At the r²SCAN level, Mn3Al6C2 in I4/mmm (remark: the magnetic order is undecided) shows a maximum local magnetic moment of 3.10 μB, a magnetic polarization J of 0.00 T, an abs((N_↑ − N_↓)/(N_↑ + N_↓)) at E_F of 0.00 % and a FM stabilisation energy against the most favourable competing order of -46 meV per magnetic atom.
According to r2SCAN+rVV10, Cs2Y2Bi2S in I4/mmm has a ρλ along the worst axis of 194 ×10⁻¹⁶ Ω m².
At the r²SCAN level, the (001) surface of BaAu3Ge in P4/nmm (terminated by a half layer of Ba, with Au beneath) shows a work function φ of 2.5 eV.
According to r2SCAN+SOC, electrons as charge carriers in YBiO4 in P2/c has a Seebeck coefficient at 300 K and a carrier concentration of 1e+18 cm⁻³ of -381 μV/K, a Seebeck coefficient at 300 K and a carrier concentration of 1e+19 cm⁻³ of -193 μV/K and a Seebeck coefficient at 300 K and a carrier concentration of 1e+20 cm⁻³ of -61 μV/K.
At the r2SCAN+rVV10 level, Sr2CuSbP in Cmc21 shows a ρλ along the worst axis of 689 ×10⁻¹⁶ Ω m².
At the r²SCAN level, RhNpRuO6 in P-31c shows an effective mass of holes in the a–b plane of 4.0 mₑ and an effective mass of holes in the c direction of 2.7 mₑ.
According to r2SCAN+SOC, BaCaMgSbP in Cmc21 (remark: The undoped crystal's own electrons and holes change the coefficient by 10 μV/K or more up to 10¹⁸ per cm³ at 900 K, and the second set's often at heavier doping and lower temperature too. Those values hang on the gap, and on giving electrons and holes the same relaxation time. r2SCAN usually makes a gap too narrow. HSE06 gives these bands a gap of 1.19 eV) has a thermoelectric power of the undoped crystal at 600 K with density-of-states scattering of -619 μV/K and a thermoelectric power of the undoped crystal at 900 K with density-of-states scattering of -432 μV/K.
At the HSE06 level, titanium disulphide in I-42d shows a calculated band gap E_g of 2.5 eV. In the lab, TiS2 (1T, P-3m1) shows a band gap of 0.17 eV.
At the r²SCAN level, Sr2YBiSe5 in C2/m shows a calculated band gap E_g of 2.2 eV.
According to MS-B86bl, IrPt in I41/amd has a calculated band gap E_g of 0.0 eV.
According to r²SCAN, ScVCo in Imma has an unscreened Drude plasma energy of 3.65 eV, a minimum unscreened ħω_p over polarizations of 3.25 eV, a lowest bulk plasmon energy of 10.96 eV, a Q_LSP (−ε′/ε″) at 633 nm of 0.14, a solar-weighted absorptance of an optically thick sample of 38 % and a visible light transmittance of a 10 nm film of 18 %.
At the r²SCAN level, vanadium digermanide in I4/mmm shows a volume per atom of 14 Å³ per atom.
According to r2SCAN+rVV10, Tl4TiO4 in C2 has a mass per unit volume of 9.16 g/cm^3 and a cohesive energy per atom of 4.46 eV per atom.
According to r2SCAN+rVV10 with HSE06 band edges, Sb on Te's site in K2Te in Fm-3m has an emission FWHM at 300 K for hole capture in charge state -1 of 0.33 eV.
At the r²SCAN level, the (100) surface of Zr2ReIn in Fm-3m shows a work function φ of 3.5 eV.
At the HSE06 level, CaZrGe2O7 in C2 shows a calculated smallest direct band-gap energy E_g,dir of 6.00 eV and a calculated band gap including spin-orbit coupling of 6.00 eV.
According to r²SCAN, a self-trapped hole in CoAsS in Pmn21 (remark: no self-trapped carrier was found) has a self-trapping energy of 0.00 eV.
According to r²SCAN, Sc5Ru4Zn in P4/mmm has an elastic shear modulus of 53.0 GPa, a Young's modulus (Y) of 140 GPa, a Poisson ratio (ν) of 0.32, a mass per unit volume of 6.87 g/cm^3, a bulk modulus B of 126 GPa and an elastic anisotropy index Aᵁ of 0.24.
At the r2SCAN+rVV10 level, a NiTe2(0001)/WS2(0001) stack (remark: this method failed a lab check: work of separation) shows an interfacial work of separation of 0.32 J/m2.
At the r²SCAN level, AgC4N3 in Ima2 shows a n (E ∥ a) of 1.975, an index of refraction for b-polarized light of 1.627 and a refractive index n_c (E ∥ c) of 1.897.
According to r2SCAN+rVV10, Pm-3m VIr3(111) on P63/mmc LiO(0001) (remark: this method failed a lab check: work of separation) has an interfacial work of separation of 0.71 J/m2.
According to HSE06, Li2H2Te in Immm has a calculated band gap E_g of 3.8 eV.
According to r²SCAN, CuAl2 on β-Ga2O3(100) has an interfacial energy of -5.56 J/m2.
According to r²SCAN, YZr3Al8 in R3m has a principal component of the electric field gradient at the yttrium site of -0.73 ×10²¹ V/m² and an EFG asymmetry parameter η at the Y site of 0.00.
At the r2SCAN+U level, Li4CrGeO6 in C2 shows an energy above hull (E_hull) of 18 meV atom⁻¹ and a mass per unit volume of 4.09 g/cm^3.
According to GW (G0W0 from r2SCAN), BiScWO6 in P-31c has a calculated smallest direct band-gap energy E_g,dir of 3.43 eV, a quasiparticle renormalization factor Z at the VBM of 0.77, a quasiparticle weight at the conduction band minimum of 0.79, a calculated band gap including spin-orbit coupling of 2.54 eV and a calculated direct band gap with SOC of 3.03 eV.
At the r2SCAN+rVV10 level, La2Te in I4/mmm shows a bulk elastic modulus of 58 GPa.
According to r2SCAN+rVV10, Tl3Cr2O8 in R-3m has a formation energy from the elements of -1.5 eV per atom.
According to r²SCAN, a statistically disordered mixed crystal of Pd1−xRhx (x = 0.508) in Fm-3m has a formation energy from the elements of 0.1 eV per atom.
At the r²SCAN level, BaPd5Ga3 in Cmcm shows a Drude plasma frequency of 3.49 eV, an rms Fermi velocity ⟨v_F²⟩^(1/2) of 4.50 ×10⁵ m/s, a ρλ of 20.2 ×10⁻¹⁶ Ω m², a minimum plasma frequency of 3.04 eV, a maximum Drude plasma frequency of 3.75 eV and a ρλ along the most favorable axis of 16.2 ×10⁻¹⁶ Ω m².
According to r²SCAN, Mn4CoGaN2 in P-6m2 has a Fermi-level DOS projected onto Mn 3d orbitals (per eV per Mn atom) of 0.49, a Fermi-level DOS projected onto Co 3d orbitals (per eV per Co atom) of 0.44, a Fermi-level DOS projected onto Ga 4s orbitals (per eV per Ga atom) of 0.12, a Fermi-level DOS projected onto Ga 4p orbitals (per eV per Ga atom) of 0.27 and a Fermi-level DOS projected onto N 2p orbitals (per eV per N atom) of 0.18.
According to PBEsol, Ca2CoNi3 in C2/m (+2.4% uniaxial strain along [010]) has a longest Co bond length in the first coordination shell of 2.485 Å and a mean transverse strain ε_trans of -0.617 %.